## BeMn₃O₆ in #146
DFT-r2SCAN results
cell volume V (hexagonal axes): 286.9 Å³
number of formula units Z: 3
volume per atom: 9.562 Å³

## SnHg4Se2Te3 in Cm
DFT-PBEsol results
cell volume V: 574.5 Å³
number of atoms in the cell: 20
volume per atom: 28.73 Å³